Simulation summary

Task: estimate the HSE06 result for a Sr interstitial (Srᵢ) in S₄Sc₂Sr (#62) (remark: further charges may be stable).
Answer: (1+/2+) defect level above the top of the valence band 2.21 eV and (1+/2+) defect level below the bottom of the conduction band 0.12 eV

Q: What does BEEF-vdW give for ScCo2 (Fd-3m)?
A: The electronic density of states near the Fermi level (within about 0.4 eV) is 1.149 states/eV per atom, the spin polarization ratio near the Fermi energy is -47.31 % and the maximum spin magnetic moment on a single atom is 1.171 μB.

Task: estimate the MACE-MPA-0 (machine-learned potential) result for D019 Co₃Mo(0001) surface (4.0 Å thick film).
Answer: surface formation energy 2.41 J/m²

Q: What does LDA give for SrLi2Pd (Cmcm) (remark: doubtful: it includes the strain energy of another functional's geometry)?
A: The E_form is -0.30 eV per atom.

Q: What does r²SCAN give for FeIn₂La₆ (#139)?
A: The atomic volume is 31.6 Å³ per atom.

Task: estimate the GW (G0W0@PBEsol) result for MgMoN2 (P63/mmc) (+1.5% biaxial strain in the (0001) plane).
Answer: computed VBM–CBM gap 0.99 eV

Q: What does r²SCAN+U give for CrCu₂₃O₂₄ (#2)?
A: The density ρ is 6.05 g/cm3 and the E_hull (compound itself excluded from the hull) is 43 meV/atom.

Q: What does GGA-PBEsol give for K₂O₆RuTa (#225) (remark: not the ground state)?
A: The total magnetic moment per atom is 0.13 Bohr magnetons per atom.